First-principles data

r2SCAN+rVV10 gives AcBrCl2 (space group Pm) a 46 component of the elastic stiffness tensor in Voigt notation of 0.4 GPa.

DFT (r2SCAN) gives OsBa2O6 (space group Fm-3m) a total magnetic moment per atom of 0.00 μB/atom.

r2SCAN+rVV10 predicts that R-3c NaNO3(10-11) on Pmc21 AlGaN2(100) [wurtzite (11-20)] has a separation work of 0.792 J/m2, a shortest interatomic distance across the interface of 1.91 Å and a dipole-induced potential shift at the interface of -0.721 eV.

OFR2 predicts that Mo2PtAu (space group Cmmm) (on the lattice of Nb2PtAu) has a calculated band gap E_g of 0.00 eV.